First-principles data

[r2SCAN+U] Cs2CrBr4 [I4/mmm] (remark: the magnetic order is undecided): magnetic moment = 4.00 μB/formula unit
[PBEsol+SOC] Ti3MoRu3Co [P4mm] (remark: another spin order may be lower): magnetic moment = 1.50 μB/formula unit
[r2SCAN] SrScRhS4 [P21/m]: magnetic moment = 0.00 μB/formula unit
[r2SCAN] KRuO3 [P63/mmc]: magnetic moment = 0.00 μB/formula unit